DFT results

| crystal | symmetry | system | method | result |
|---|---|---|---|---|
| Mg2 Mn3 S8 Sc1 | #12 | neutral vacancy on the scandium sublattice (V(Sc)), Sc-rich | r²SCAN | formation energy of the unrelaxed defect 8.35 eV |
| F5 Ge2 O1 | #12 | - | r²SCAN | shear modulus μ 35.9 GPa; Young's modulus of elasticity 94.0 GPa; transverse contraction ratio 0.31; calculated density 4.67 g/cm³; bulk modulus −V(∂P/∂V) 78.3 GPa; A^U 2.0 |